r2SCAN with spin–orbit coupling predicts that electrons in Sr2(NO3)(OH)3 in P-62m has a largest ratio of power factor to scattering time at 300 K of 5.4 ×10¹⁰ W/(m K² s), a largest ratio of power factor to scattering time at 600 K of 9.8 ×10¹⁰ W/(m K² s) and a largest ratio of power factor to scattering time at 900 K of 12 ×10¹⁰ W/(m K² s).
r2SCAN predicts that SrBeF4 in P21/c has a mean Sr on-site force constant of 111 N/m, a mean Be on-site force constant of 316 N/m and a mean F on-site force constant of 138 N/m.
r2SCAN+rVV10 predicts that K2PbPuCl8 in Pmmm has a 300 K effective density of valence-band states N_V of 9.9e+19 per cm³, a valence-band separation E_v1 − E_v2 within the VBM spin channel of 0.00 eV and an energy offset to the valence-band maximum of the other spin channel of 0.02 eV.
r2SCAN+rVV10 predicts that Im-3m Ta(110) on P63/mmc BaNiO3(11-20) (remark: this method failed a lab check: work of separation) has an interfacial work of separation of 5.15 J/m².
r2SCAN predicts that the Mössbauer hyperfine parameters of 99Ru in Zr5Ru6In in Immm, orthorhombic has an average Mössbauer isomer shift (IS) referenced to ruthenium metal of -0.19 mm/s.
r2SCAN gives Sc3Zn2Al3 in Cmcm, orthorhombic a zinc electric field gradient (V_zz) of 3.26 ×10²¹ V/m², an asymmetry parameter η of the Zn EFG tensor of 0.09, a magnitude of the Zn quadrupole coupling constant of 9.61 MHz and a highest ν_NQR(Zn) of 2.88 MHz.
r2SCAN predicts that PtCuAu3 in C2/c, monoclinic has an Im ε_inter at ħω = 3 eV of 9.6 and an Im ε_inter at ħω = 5 eV of 5.1.
HSE06 gives C22H18CuLu2N2O18 in P-1, triclinic a magnitude of the largest Cu magnetic moment within atomic spheres of 0.74 μB.